Simulation summary

Compound  Space group  Case  Method  Remark  Result
Sn3P4  P-43m  +0.8% biaxial strain in the (111) plane  PBEsol  -  orientationally averaged effective hole mass (harmonic average) 0.378 m_0; median optical transition energy 3.038 eV; E_strained − E_unstrained 0.858 meV atom⁻¹; average in-plane stress (tensile positive) 0.819 GPa
Sc₂ZrTaNi₈Ga₄  Imm2, #44  -  r²SCAN  -  mean atomic volume 14.0 Å³/atom
NbCl₄  C2/m, #12  600 K  r2SCAN+rVV10  -  median mean free path (MFP) of heat-conducting phonons 5.2 nm; median group velocity of heat-carrying phonons 2.3 km s⁻¹; median τ of heat-carrying phonons 1.9 ps
CaO₂  C2/c, #15  substitutional carbon impurity at the oxygen site  r2SCAN with HSE06 band edges  further charges may be stable  E(0/2+) - E_VBM 1.01 eV; E_CBM - E(0/2+) 4.16 eV
TiBi2Sb  Cmc21  -  AM05  -  mean atomic volume 25.1 Å³/atom
Pt2SbTe3  P-3m1  -  r2SCAN+rVV10  -  electric field gradient Vzz at Sb 12.9 ×10²¹ V/m²; asymmetry parameter η of the Sb EFG tensor 0.00; absolute value of eQV_zz/h at the antimony nucleus 169 MHz; highest pure quadrupole resonance frequency of antimony 50.8 MHz; electric field gradient Vzz at Te 2.43 ×10²¹ V/m²; asymmetry parameter η of the Te EFG tensor 0.95
PtAgIn₆  P-6m2, #187  -  r²SCAN  doubtful: it relaxed to a cell whose proportions differ from the given one's by over 8%  mean atomic volume 24.3 Å³/atom
Ti₆Co₂Rh  Immm, #71  -  r²SCAN  -  Ti 3d orbital occupancy per atom 2.9; centre of gravity of the occupied Ti 3d states with respect to the Fermi energy -1.74 eV; Co 3d orbital occupancy per atom 7.9; centre of gravity of the occupied Co 3d states with respect to the Fermi energy -2.28 eV; Rh 4d orbital occupancy per atom 8.3; centre of gravity of the occupied Rh 4d states with respect to the Fermi energy -3.42 eV
beta-Ga2O3  C2/m  C on O's site next to interstitial Li  PBE0  C_O–Li_i(+5) may not be converged; the host may rearrange around C_O–Li_i(+5)  complex binding energy (positive = bound) for C_O (q = +4) + Liᵢ (q = +1) → (C_O–Liᵢ) (q = +5) -1.59 eV
C₁₄H₁₄O₃  P2₁, #4  -  r2SCAN+rVV10  -  ΔHf -0.23 eV atom⁻¹
SiS₂  P2₁/c, #14  substitutional phosphorus impurity at the silicon site  r2SCAN+rVV10 with HSE06 band edges  -  emission FWHM at 300 K for hole capture in charge state 0 0.61 eV
NaHg₂F₅  Cmcm, #63  -  r²SCAN  -  electric field gradient Vzz at Na 0.94 ×10²¹ V/m²; asymmetry parameter η of the Na EFG tensor 0.36; absolute value of eQV_zz/h at the sodium nucleus 2.36 MHz; highest pure quadrupole resonance frequency of sodium 1.20 MHz
GaGeO₃  P-31m, #162  uniaxial strain ∥ [11-20]: -3.6%  LDA  -  mean atomic volume 11.9 Å³/atom
half-Heusler NbFeSb(110)/cubic ZrO₂(110) heterostructure  -  -  r2SCAN+rVV10 with HSE06 band edges  -  valence band offset (film relative to the substrate) 3.18 eV; conduction band offset (film relative to the substrate) -0.56 eV
CaLaIr₄Si₄  P4/mmm, #123  -  r²SCAN  -  reflectance (λ = 450 nm) 40 %; reflectance (λ = 550 nm) 44 %; reflectance (λ = 633 nm) 47 %; reflectance (λ = 650 nm) 47 %
ordered Ta₂.₅Nb₀.₅C₂  C2/m, #12  -  r2SCAN+DMFT at 600 K with a fixed double counting  -  minimum of the magnetic-ion character at the VBM and at the CBM (DMFT, 0 if gapless or if the gap is set by a wide band) 0.00 %
TiCo₅Ga₂  I4/mmm, #139  -  r²SCAN  -  local magnetic moment on Ti -0.28 μB; local magnetic moment on Ga -0.03 μB
Mo₂O₃  R-3c, #167  double counting: following, bands: r2scan, kelvin: 600  r2SCAN+DMFT at 600 K, paramagnetic  -  paramagnetic bandgap Eg calculated with DMFT 0.0 eV; largest persistent on-site moment along one axis in the paramagnetic DMFT solution 1.61 μB; largest equal-time local moment along one axis in DMFT 2.20 μB
3R-GaSe  -  free carriers (electrons)  r2SCAN+SOC  -  thermopower at 300 K for a doping level of 1e+18 cm⁻³ -452 uV/K; thermopower at 300 K for a doping level of 1e+19 cm⁻³ -284 uV/K; thermopower at 300 K for a doping level of 1e+20 cm⁻³ -152 uV/K; thermopower at 300 K for a doping level of 1e+21 cm⁻³ -45 uV/K
SnGeSi4  P3m1  at 4 GPa  PBEsol  -  theoretical band gap 0.00 eV
ICl₃  P-1, #2  -  HSE06+D3  -  conduction-band effective mass 0.71 m_0
Mg4ZnS3Se2  R3m  +1% biaxial strain in the (0001) plane, other dimensions held  PBEsol  -  lowest optical phonon frequency at Γ (imaginary shown as negative) 35.50 cm-1; average high-frequency dielectric constant 4.838; orientationally averaged refractive index in the long-wavelength limit 2.200; birefringence (ne − no) -0.058
Zn₄P₆N₁₂Se  I-43m, #217  -  r²SCAN  -  Fröhlich α (electrons) 1.31; polaron binding energy for electrons 114 meV; polaron mass for electrons 1.0 m_0; Fröhlich coupling constant α for holes 2.67; polaronic binding energy of a hole 237 meV; ⟨ħω_LO⟩ 86 meV
ordered Mg₀.₆Hg₀.₄Se  I-4m2, #119  -  r2SCAN and r2SCAN+rVV10  signs depend on the cell's orientation  ionic contribution to the Pockels coefficient r51 3.01 pm/V; ionic contribution to the Pockels coefficient r13 1.61 pm/V